First-principles data

Within r²SCAN+U+rVV10, C$_{4}$H$_{14}$Br$_{2}$N$_{2}$NiO$_{6}$ (No. 14) is found to have an electron effective mass m$_{n}$* (density of states) of 15 m_e, a conduction band effective density of states N$_{c}$ at 300 K of 1.5e+21 cm⁻³, an energy distance to the next-lowest conduction band with the same spin orientation of 0.00 eV, an energy offset to the CBM of the other spin channel of 0.35 eV, a hole effective mass m$_{h}$* of 6.2 m_e and an in-plane hole mass of 4.2 m_e.
Ba2Mn(PO4)2 (P21/c) was studied in r²SCAN+U, where its formation energy equals -3.0 eV atom⁻¹.
Ta$_{3}$CrN$_{6}$ (No. 2) was studied in r²SCAN, where its formation energy equals -1.1 eV atom⁻¹.
Ag$_{5}$F$_{6}$ (No. 12) was studied in r²SCAN, where its d$_{NN}$(Ag–F) equals 2.26 Å.